Calculated properties

crystal	theory	result
Cmcm Nb2B3(010) on Fddd Sc2Se3(001)	r2SCAN+rVV10	shortest nearest-neighbor distance across the interface 2.54 Å; interfacial dipole shift -0.298 eV
Fm-3m argon (100) covered by Fd-3m LaNi2 (100)	r2SCAN+rVV10	shortest nearest-neighbor distance across the interface 3.49 Å; interfacial dipole shift 0.602 eV
Ia-3 lutetium oxide (100) covered by P213 cobalt monosilicide (100)	r2SCAN+rVV10	shortest nearest-neighbor distance across the interface 1.68 Å; interfacial dipole shift 2.29 eV
I-43m tetracalcium trialuminate (100) covered by Im-3m tungsten (100)	r2SCAN+rVV10	shortest nearest-neighbor distance across the interface 1.92 Å; interfacial dipole shift 2.95 eV
R-3m LiCoO2(0001) on Cmc21 Si2N2O(100)	r2SCAN+rVV10	shortest nearest-neighbor distance across the interface 1.87 Å
R-3m RbNdO2 (0001) covered by Im-3m tantalum (110)	r2SCAN+rVV10	shortest nearest-neighbor distance across the interface 3.79 Å; interfacial dipole shift 3.15 eV
Fm-3m zirconia (110) covered by C2/c Cu6Sn5 (100)	r2SCAN+rVV10	shortest nearest-neighbor distance across the interface 2.11 Å; interfacial dipole shift 1.65 eV
Fm-3m iridium (111) covered by I41md tantalum phosphide (001)	r2SCAN+rVV10	shortest nearest-neighbor distance across the interface 2.56 Å
Pm-3m MgAu(100) on P3121 GeO2(10-11)	r2SCAN+rVV10	shortest nearest-neighbor distance across the interface 1.98 Å
Fm-3m calcium oxide (100) covered by Fm-3m zirconium nitride (100)	r2SCAN+rVV10	shortest nearest-neighbor distance across the interface 2.33 Å; interfacial dipole shift 1.79 eV
P63mc lead iodide (0001) covered by Fm-3m gold (111)	r2SCAN+rVV10	shortest nearest-neighbor distance across the interface 3.13 Å; interfacial dipole shift 0.849 eV
Fd-3m silicon (111) covered by I-42d magnesium germanium phosphide (110)	r2SCAN+rVV10	shortest nearest-neighbor distance across the interface 2.23 Å